First-principles data

formula; symmetry; method; remark; magnetic moment [μB per formula unit]
lithium arsenide; P6₃/mmc; HSE06+D3; -; 0.00
Ti2IrO5; C2/m; HSE06 hybrid DFT; another spin order may be lower; 1.00